Simulation summary

SrPt2Si (R-3m) was studied in r2SCAN meta-GGA, where its logarithmic mean energy of the phonons that couple in r2SCAN equals 12.4 meV, its London penetration depth without defects in r2SCAN equals 40 nm, its coherence length without defects in r2SCAN equals 487 nm, its spread of the superconducting gap over the Fermi surface in r2SCAN equals 39 % and its product of λ and the phonons' mean square energy in r2SCAN equals 172 meV².
Within r2SCAN meta-GGA, Nb4Be2C5 (P-3m1) is found to have a logarithmic mean energy of the phonons that couple in r2SCAN of 29.5 meV, a London penetration depth without defects in r2SCAN of 54 nm, a coherence length without defects in r2SCAN of 98 nm, a spread of the superconducting gap over the Fermi surface in r2SCAN of 39 %, a product of λ and the phonons' mean square energy in r2SCAN of 1081 meV² and a thermodynamic critical field at 0 K of 48 mT.
Within r2SCAN meta-GGA, Cu5HgSn2Te4Se4 (P-42m) is found to have a logarithmic mean energy of the phonons that couple in r2SCAN of 8.6 meV and a product of λ and the phonons' mean square energy of 22 meV².